Computed values

r2SCAN predicts that Al3GaAu2 (#122) has a unit-cell volume of 436.1 Å³, a number of formula units Z of 4 and a volume per atom of 18.17 Å³. AM05 predicts that SnScLa2N (#123) has a unit-cell volume (Z = 1) of 115.9 Å³ and a volume per atom of 23.18 Å³. r2SCAN predicts that Ni3Fe3Si2 (#47) has a unit-cell volume (Z = 1) of 88.00 Å³. r2SCAN predicts that MgScTiS4 (Pm) has a unit-cell volume (28 atoms) of 579.0 Å³ and a volume per atom of 20.68 Å³. revPBE predicts that AgTi3 (#221) has a unit-cell volume (4 atoms) of 70.11 Å³. MACE-MPA-0 (machine-learned potential) predicts that BiBa4TeSBr (#119) has a unit-cell volume of 658.7 Å³ and a number of atoms in the cell of 16. PBEsol gives NaSbSe2 (R-3m) a unit-cell volume (hexagonal axes) of 304.0 Å³ and a number of formula units Z of 3. PBEsol gives TiZr3N4 (#166) a unit-cell volume (hexagonal axes) of 268.3 Å³, a number of atoms in the cell of 24 and a volume per atom of 11.18 Å³. PET-OMAD-S (machine-learned potential) predicts that B4NP2As (#156) has a unit-cell volume of 85.40 Å³, a number of formula units Z of 1 and a volume per atom of 10.67 Å³. r2SCAN gives Ir10Sc2NaCsGe4 (#123) a unit-cell volume (18 atoms) of 332.6 Å³ and a volume per atom of 18.48 Å³. PET-OMat-S+D3(BJ) (machine-learned potential) gives GaIn2As3 (#36) a unit-cell volume of 637.2 Å³ and a number of formula units Z of 4. SG4 gives Zn5CuIr2 (#139) a unit-cell volume of 211.0 Å³ and a number of atoms in the cell of 16.